Calculated properties

L12 Pt3Fe (Pm-3m) by MS2 (remark: not the ground state) => net moment per formula unit 4.39 μB
Fe3Ge (Pm-3m) by LDA => net moment per formula unit 5.83 μB
Sb<sub>5</sub>Te<sub>4</sub> (P-3m1, No. 164) by r²SCAN+D4 => net moment per formula unit 0.00 μB
TmBi2O4Br (P4/mmm) by r²SCAN+rVV10 (remark: 4f moments left out) => net moment per formula unit 0.00 μB
LuFeB4 (Pbam) by r²SCAN (remark: the magnetic order is undecided) => net moment per formula unit 0.00 μB
Sr<sub>19</sub>In<sub>13</sub> (P4/m, No. 83) by r²SCAN (remark: the magnetic order is undecided) => net moment per formula unit 0.93 μB
VZr<sub>2</sub>Pt<sub>2</sub>S<sub>10</sub> (P-3m1, No. 164) by r²SCAN+D3(BJ) (remark: another spin order may be lower) => net moment per formula unit 1.03 μB
HfZr<sub>2</sub>Bi<sub>3</sub> (Cmcm, No. 63) by r²SCAN => net moment per formula unit 0.00 μB
WMn<sub>3</sub>B<sub>4</sub> (Cm, No. 8) by PBE => net moment per formula unit 0.00 μB
BaWC<sub>2</sub> (I4/mmm, No. 139) by r²SCAN+rVV10 => net moment per formula unit 0.00 μB
Sc4Hf3Zr2 (P3m1) by r²SCAN => net moment per formula unit 0.00 μB
dihafnium sulfide (Hf<sub>2</sub>S) (P6<sub>3</sub>/mmc, No. 194) by r²SCAN+D4 => net moment per formula unit 0.00 μB